DFT-r2SCAN gives the (10-1) surface plane of Sc₆S₅ in C2/m, #12 an E_vac − E_F of 2.80 eV.

rev-vdW-DF2 predicts that VMoTe₄ in P-3m1, #164 ((0001) in-plane biaxial strain of +2%) has a volume per atom of 25.8 Å^3/atom.

r²SCAN+rVV10 with HSE06 band edges predicts that F at the Se position in SbAsTeSe₂ in R3m, #160 (3a position with (x, y, z) = (0, 0, 0.39)) has a (+1/0) level relative to the valence band maximum of 0.48 eV and a (+1/0) level's depth below the conduction band minimum of 0.00 eV.

DFT-HSE06 predicts that Zn2GaAl in C2/m has a wavenumber of the lowest-lying optical phonon at the Brillouin zone centre (negative if imaginary) of 66.64 cm^-1.

r²SCAN+rVV10 gives P63/mcm Hf5Al3N(10-10) on Cc Cu2SnS3(010) (remark: this method failed a lab check: work of separation) a work of separation of 2.29 J m-2.

DFT-HSE06 gives the (100) surface plane of Ga₂CuPdCa in I-4m2, #119 (slab thickness = 8.5 Å) an E_vac − E_F of 3.76 eV.

r²SCAN+rVV10 and r²SCAN gives Bi₂PdCs₂ in Cmcm, #63 a frequency of the strongest IR mode of 110 cm^-1, an IR intensity of the most intense mode of 32.3 km/mol, a total IR intensity of 182 km/mol and a frequency of the highest polar LO mode of 194 cm^-1.

DFT-r2SCAN gives B20 AlPt in P2₁3, #198 an average on-site force constant of Pt of 155 N/m and an average on-site force constant of Al of 140 N/m.